| compound | symmetry | method | result |
|---|---|---|---|
| CuY2S3 | P-3m1 | TM | cell volume (Z = 1) 115.6 Å³ |
| Ti₅WCuGe | No. 25 | DFT-PBEsol | unit cell volume (8 atoms) 120.5 Å³ |
| CaPt3Cu2 | P6/mmm | DFT (r2SCAN) | cell volume V (Z = 1) 101.4 Å³ |
| Pt₅Cd₃ | No. 47 | DFT (r2SCAN) | volume of the conventional unit cell (Z = 1) 132.3 Å³ |